First-principles data

| Crystal | Symmetry | Functional | Remark | Result |
|---|---|---|---|---|
| ZnSe–ZnS alloy (42% ZnS) doped with N to 10^15.6 cm⁻³, grown at 600 °C, anion share 0.22 and a hydrogen partial pressure of 10^0 bar, with a post-growth anneal at 450 °C | - | VASP (PBEsol with hybrid band edges) | hydrogen from H2 or its compound with the anion, whichever gives it the lower chemical potential | base-10 logarithm of the hole concentration per cm³ 14.52; log10 of the compensating charge concentration in cm⁻³ 12.72 |
| CeBi2O4Se | P4/mmm, #123 | r2SCAN+rVV10 | - | volumetric mass density 8.82 g/cm³; energy relative to competing phases 18 meV atom⁻¹; atomisation energy per atom 5.04 eV/atom |
| Hg3CrO2F6 | R-3m, #166 | r2SCAN+U+rVV10 | the magnetic order is undecided | magnetic moment 0.17 μB per atom |
| CsAuSi | Immm, #71 | DFT (r2SCAN) | - | magnetic moment 0.00 μB per atom |